crystal & space group & system & functional & result & measured \\
\hline
LiSrPd & P4/nmm, tetragonal & - & PET-OMAD, quasi-harmonic to first order, at constant pressure (on a structure that the potential relaxed and DFT didn't) & heat capacity at constant pressure at 300 K by a learned potential 71.7 J/(mol K) & - \\
KAsH$_{2}$ & C2, monoclinic & element: K & PBEsol, harmonic & ratio of the lowest phonon gap's upper edge to its lower (1 if there is no gap) by PBEsol 1.96; zero-point energy by PBEsol 98.7 meV per atom; vibrational entropy at 298 K by PBEsol 120.8 J/(mol K); harmonic heat capacity at 298 K by PBEsol 71.6 J/(mol K); mean frequency of K's vibrations by PBEsol 94 cm⁻¹ & - \\
Cs$_{2}$Ba$_{2}$Mg$_{3}$(CO$_{3}$)$_{6}$ & R$\bar{3}$, rhombohedral & - & a learned potential, harmonic, on a structure that the potential relaxed and DFT didn't & ratio of the lowest phonon gap's upper edge to its lower (1 if there is no gap) by a learned potential 1.05; zero-point energy by a learned potential 98.9 meV per atom; vibrational entropy at 298 K by a learned potential 632 J/(mol K) & - \\
HgSc2S4 & Fd-3m & temperature: 300 & PET-OMat, anharmonic (SCPH), at 300 K, on a structure that the potential relaxed and DFT didn't & volume at 300 K by SCPH in a learned potential 23.11 Å³ per atom; vibrational entropy at 300 K by SCPH in a learned potential 220.5 J/(mol K) & - \\
BeZrSi & P6$_{3}$/mmc, hexagonal & - & GGA-PBEsol & entropy at 298.15 K 55.29 J/(mol K) & - \\
2H-aluminum phosphide (AlP) & - & - & PET-OMAD-S (machine-learned potential) & entropy at 298.15 K 43.92 J/(mol K) & AlP (F-43m): standard entropy = 11.3 cal/(mol K) (298 K) \\
NiAs-type palladium monotelluride (PdTe) & - & - & PET-OMAD-S (machine-learned potential) & lowest optical phonon at the zone centre (negative if imaginary) 83.59 cm⁻¹; mean linear thermal expansion coefficient at 300 K 13.17 10⁻⁶/K; thermal expansion coefficient across the c axis at 300 K 12.85 10⁻⁶/K; thermal expansion coefficient along the c axis at 300 K 13.83 10⁻⁶/K; mean Grüneisen parameter at 300 K 2.253; heat capacity at constant pressure at 300 K 49.98 J/(mol K) & heat capacity = 12.261 cal/(mol K) (298 K) \\
Cs$_{2}$SeI$_{6}$ & Fm$\bar{3}$m, cubic & element: Cs & PBEsol, harmonic & ratio of the lowest phonon gap's upper edge to its lower (1 if there is no gap) by PBEsol 1.13; zero-point energy by PBEsol 12.6 meV per atom; vibrational entropy at 298 K by PBEsol 520.2 J/(mol K); harmonic heat capacity at 298 K by PBEsol 221.4 J/(mol K); mean frequency of Cs's vibrations by PBEsol 43 cm⁻¹; root-mean-square displacement of Cs along one axis at 298 K by PBEsol 0.208 Å & - \\
LaNi2P2 & I4/mmm & - & PBEsol, quasi-harmonic to first order, at constant pressure, with the electrons' part, if any & heat capacity at constant pressure at 300 K by PBEsol 119.5 J/(mol K) & - \\
Mg2Rh5GaB2 & P4/mbm & - & PBEsol, quasi-harmonic to first order, at constant pressure, with the electrons' part, if any & heat capacity at constant pressure at 300 K by PBEsol 222 J/(mol K) & - \\
Nb4SnB2S & P-6m2 & - & PBEsol, quasi-harmonic to first order, at constant pressure & heat capacity at constant pressure at 300 K by PBEsol 165.6 J/(mol K) & - \\
HfAuAl & P$\bar{6}$2m, hexagonal & element: Au & PBEsol, harmonic & ratio of the lowest phonon gap's upper edge to its lower (1 if there is no gap) by PBEsol 1.73; zero-point energy by PBEsol 29.4 meV per atom; vibrational entropy at 298 K by PBEsol 109.2 J/(mol K); mean frequency of Au's vibrations by PBEsol 103 cm⁻¹; mean force constant of Au by PBEsol 146 N/m; root-mean-square displacement of Au along one axis at 0 K by PBEsol 0.0307 Å & - \\
V5B3C & Cmcm & - & a learned potential, quasi-harmonic to first order, at constant pressure, on a structure that the potential relaxed and DFT didn't & heat capacity at constant pressure at 300 K by a learned potential 156.6 J/(mol K) & - \\
face-centered cubic platinum (Pt) & - & P = 10 GPa & PET-OMAD-S (machine-learned potential) & mean linear thermal expansion coefficient at 300 K 8.013 10⁻⁶/K; mean Grüneisen parameter at 300 K 2.763; heat capacity at constant pressure at 300 K 24.50 J/(mol K); entropy at 298.15 K 38.17 J/(mol K) & Pt (Fm-3m) at ambient pressure: linear thermal expansion coefficient = 9.1 10⁻⁶/K (298 to 373 K), Grüneisen parameter = 2.63 (at normal volume (V/V0 = 1)), heat capacity = 25.6 J/(mol K) (273 K), standard entropy = 41.63 J/(mol K) (298.15 K) \\
B1 scandium nitride (ScN) & - & - & PET-OMAD-S (machine-learned potential) & mean linear thermal expansion coefficient at 300 K 7.922 10⁻⁶/K; mean Grüneisen parameter at 300 K 1.645; heat capacity at constant pressure at 300 K 37.82 J/(mol K); entropy at 298.15 K 29.58 J/(mol K) & linear thermal expansion coefficient = 8.1 10⁻⁶/K (Debye-Scherrer X-ray diffraction), heat capacity = 37 J/(mol K), standard entropy = 7.1 cal/(mol K) (298 K) \\
Al$_{2}$AsP & P$\bar{4}$m2, tetragonal & - & DFT-LDA & mean linear thermal expansion coefficient at 300 K 3.363 10⁻⁶/K; mean Grüneisen parameter at 300 K 0.500; heat capacity at constant pressure at 300 K 85.24 J/(mol K); entropy at 298.15 K 96.28 J/(mol K) & - \\